Simulation summary

TlCuAsO4 [C2/c]
functional: r2SCAN+U
modulus of the Cu atomic spin moment with SO coupling: 0.69 Bohr magnetons

FeW2Cl10 [C2/c]
functional: r2SCAN+U+rVV10
modulus of the Fe atomic spin moment with SO coupling: 3.56 Bohr magnetons

CaWBO5 [C2/c]
functional: r2SCAN+U
modulus of the W atomic spin moment with SO coupling: 0.42 Bohr magnetons

Na2CuPuCl8 [P-1]
functional: r2SCAN+rVV10
modulus of the Cu atomic spin moment with SO coupling: 0.58 Bohr magnetons
modulus of the Pu atomic spin moment with SO coupling: 3.67 Bohr magnetons
net spin moment μS from a spin-orbit calculation: 2.85 μB per formula unit